Calculations on Hf4NbZn5 in P4/mmm with r2SCAN+SOC (remark: doubtful: it includes the strain energy of another functional's geometry) yield a formation energy per atom of -0.2 eV per atom. Calculations on Li8Mn3Ge4O15 in Cm with r2SCAN+U yield a formation energy per atom of -2.1 eV per atom. With DFT-PBEsol, we obtain for SnPt3Te8 in P2/m (remark: doubtful: it relaxed to a cell whose proportions differ from the given one's by over 8%) a formation energy per atom of -0.3 eV per atom. Calculations on Pd5Bi2 in I-42d with DFT-r2SCAN yield a formation energy per atom of 0.0 eV per atom. Calculations on V4CoRu3 in Im-3m with PET-OMat-S (machine-learned potential) yield a formation energy per atom of -0.2 eV per atom. With DFT-r2SCAN, we obtain for LaY2Co2B2C3 in I4/mmm (remark: doubtful: it includes the strain energy of another functional's geometry) a formation energy per atom of -0.3 eV per atom. With DFT-r2SCAN, we obtain for MnCu6Ge2 in C2/m a formation energy per atom of 0.0 eV per atom. Calculations on Co2Ni5 in C2/m with DFT-r2SCAN yield a formation energy per atom of 0.0 eV per atom.